First-principles data

formula, space group, case, functional, remark, result
AsSb2Te, "C2/m, No. 12", -, r²SCAN+SOC, -, calculated bandgap 0.00 eV
CdCsNpS3, "Cmcm, No. 63", -, r²SCAN+rVV10, -, effective mass of electrons 1.20 m0
InPSb (Sb content 88.9%), "F-43m, No. 216", random-alloy phase, r²SCAN+rVV10, -, V/N 33.5 Å³/atom
CaS2Y, "P6_3/mmc, No. 194", -, DFT-r2SCAN, -, minimum Y–S interatomic distance 2.77 Å; minimum Ca–S interatomic distance 2.85 Å
PrAsS, Pnma, -, DFT-HSE06, -, "S (undoped, 600 K) -32 uV/K; S (undoped, 900 K) -38 uV/K"
Ca7Mn8O48Si17, "P1, No. 1", -, r²SCAN+U, -, E_f -2.96 eV/atom
CoBr2, P-3m1, -, r²SCAN+U+rVV10, -, effective mass of electrons 13.00 m0
Bi2(SO4)3, C2/c, -, DFT-r2SCAN, -, elastic tensor component C11 97.8 GPa; elastic tensor component C12 20.4 GPa; elastic tensor component C13 14.8 GPa; elastic tensor component C22 126 GPa; elastic tensor component C23 19.4 GPa; elastic tensor component C33 54.1 GPa
InTiZnZr, "P4mm, No. 99", -, DFT-r2SCAN, -, N(EF) 0.54 per eV per atom
AuSTe2Y4, "P2/m, No. 10", -, r²SCAN+rVV10, -, Fermi-level density of states g(EF) in the presence of SOC 0.53 per eV per atom
CaLa2Mg, "P4/mmm, No. 123", -, DFT-r2SCAN, -, average net Bader charge per La atom 0.13 e; average net Bader charge per Mg atom -0.94 e
Co2FeSc8, "C2/m, No. 12", -, DFT-r2SCAN, -, Sc-3d N(EF) per eV per Sc atom 0.95; Fe-3d N(EF) per eV per Fe atom 0.44; Co-3d N(EF) per eV per Co atom 0.75
KCeS2, R-3m, -, r²SCAN+rVV10, -, valence-band effective DOS at 300 K 2.4e+21 cm^-3; splitting between the top valence band and the next same-spin band 2.14 eV; absolute VBM↑–VBM↓ separation 2.09 eV
AsBa2BiCa2O, "I4mm, No. 107", -, r²SCAN+rVV10 and r²SCAN, signs depend on the cell's orientation, e15 coefficient 0.02 C/m²; e31 coefficient -0.23 C/m²; e33 coefficient 0.44 C/m²
BaSrPuN3, C2/c, -, DFT-r2SCAN, -, average net Bader charge per Ba atom 1.40 e; average net Bader charge per Sr atom 1.44 e; average net Bader charge per Pu atom 1.97 e; average net Bader charge per N atom -1.60 e
Co8Pt, "I4/mmm, No. 139", -, DFT-r2SCAN, -, density ρ 10.77 g/cm^3; E_coh per atom 4.82 eV/atom; D(EF) 0.70 per eV per atom